r2SCAN gives Ti3Ta2Mn3 (space group Immm) a titanium 3d density of states at the Fermi energy per eV per titanium atom of 0.93, a tantalum 5d density of states at the Fermi energy per eV per tantalum atom of 0.62 and a manganese 3d density of states at the Fermi energy per eV per manganese atom of 1.00.
r2SCAN gives orthorhombic AlGaPtRu (space group Pmmm) a C44 of 128 GPa, a C55 of 97.4 GPa and a C66 of 113 GPa.
r2SCAN+rVV10 predicts that triclinic C5H12MgN2O9 (space group P-1) has a N 2p orbital occupancy per atom of 3.7, an occupied N 2p band center relative to the valence band maximum of -4.84 eV, a H 1s orbital occupancy per atom of 0.4, an occupied H 1s band center relative to the valence band maximum of -7.47 eV, a C 2p orbital occupancy per atom of 2.1 and an occupied C 2p band center relative to the valence band maximum of -5.70 eV.
r2SCAN predicts that monoclinic B2NiRh3 (space group C2/m) has a nickel 3d density of states at the Fermi energy per eV per nickel atom of 0.69, a rhodium 4d density of states at the Fermi energy per eV per rhodium atom of 0.73 and a boron 2p density of states at the Fermi energy per eV per boron atom of 0.15.
HSE06+D3(BJ) predicts that ScBiO2I2 (space group P4mm) has an average volume per atom of 21.5 Å^3/atom.
PBEsol predicts that triclinic AsBePRb4 (space group P1) has an average volume per atom of 36.1 Å^3/atom.
r2SCAN predicts that orthorhombic Al6FeNi5 (space group Cmmm) has a magnetic moment of 0.14 Bohr magnetons per atom.
r2SCAN gives thiospinel CuRh2S4 a C_abs/V of a small sphere in water (400–700 nm) of 11 μm²/μm³ and a C_abs/V of a small sphere in water (700–1350 nm) of 3.5 μm²/μm³.
r2SCAN+DMFT at 600 K with a fixed double counting predicts that tetragonal CoPdSe2 (space group P4_2/mmc) (double counting: fixed, bands: r2scan, kelvin: 600) has a minimum of the magnetic-ion character at the VBM and at the CBM (DMFT, 0 if gapless or if the gap is set by a wide band) of 0.00 %.
r2SCAN+U gives LaMoO4 (space group C2/c) a conduction-band effective mass of 1.30 m_e.
r2SCAN predicts that trigonal Cs3ErO8P2 (space group P-3m1) has an electron DOS mass m_de of 0.52 m_e, a N_c at 300 K of 9.4e+18 per cm³, a splitting between the lowest and second-lowest conduction bands of 0.51 eV, a hole effective mass of 5.6 m_e, a hole density-of-states effective mass of 12 m_e and an effective DOS N_v (T = 300 K) of 1.1e+21 per cm³.
PBEsol gives indium on the vanadium site (In_V) in alpha-O4TeV (1/8 substitution) a substitution energy of 2.66 eV.
PBEsol predicts that trigonal AuCuPd2Sn4 (space group P-31m) has a theoretical bandgap energy of 0.00 eV.
r2SCAN predicts that HfNb3Mn4 (space group P4/mmm) has a bare Drude plasma energy of 5.20 eV, a first (lowest) plasmon energy of 11.45 eV, a fraction of incident sunlight absorbed by an opaque specimen of 41 %, a visible transmittance T_vis at a film thickness of 10 nm of 9 %, a width of the hyperbolic region of 0.00 eV and a mean interband ε″ (800–2500 nm) of 16.
r2SCAN gives tetragonal CrMn2Ti (space group P4/mmm) a titanium 3d density of states at the Fermi energy per eV per titanium atom of 0.84, a chromium 3d density of states at the Fermi energy per eV per chromium atom of 0.40 and a manganese 3d density of states at the Fermi energy per eV per manganese atom of 0.47.
r2SCAN predicts that the triclinic copper(II) hexafluorotitanate(100) surface (space group P-1) (terminated by a half layer of Cu, with F beneath) has a μ_loc (topmost Cu atoms) of 0.76 Bohr magnetons.
r2SCAN+rVV10 gives monoclinic F6SnZr (space group P2/c) a C46 of -2.1 GPa.
HSE06 + SOC predicts that rhombohedral ordered In0.5Al0.5Sb (space group R3m) has an undoped Seebeck coefficient at 600 K of -336 uV/K and an undoped Seebeck coefficient at 900 K of -246 uV/K.
SCAN predicts that tetragonal Al5CoCuPt (space group P4mm) has an electronic DOS in a window of about ±0.2 eV centered on the Fermi energy of 0.321 states/eV per atom, a spin polarisation near the Fermi level of 7.34 % and a maximum local spin moment of 0.862 Bohr magnetons.
r2SCAN with HSE06 band edges gives the sulfur self-interstitial (S_i) in tetragonal DyPS4 (space group I4_1/acd) (remark: further charges may be stable; 4f levels left out) a trap level E_t − E_v (2+/0) of 0.87 eV, a trap depth E_c − E_t (2+/0) of 2.34 eV, a trap level E_t − E_v (0/2-) of 2.48 eV and a trap depth E_c − E_t (0/2-) of 0.73 eV.
HSE06 predicts that TlAg2AsO4 (space group I-42m) has a theoretical bandgap energy of 3.04 eV.
r2SCAN+U gives a random alloy of Ni0.25Mn0.75O (space group Fm-3m) a mean absolute spin magnetic moment within Mn atomic spheres of 4.20 Bohr magnetons and a mean absolute spin magnetic moment within Ni atomic spheres of 1.66 Bohr magnetons.
r2SCAN+U predicts that rhombohedral CaMnO24Sr7Ti7 (space group R3m) has an ab-plane effective electron mass of 1.7 m_e and a c-axis electron effective mass of 1.6 m_e.
r2SCAN gives monoclinic C3Re2U2 (space group C2/m) a product of resistivity and electron mean free path along the least favourable axis of 65.5 ×10⁻¹⁶ Ω m².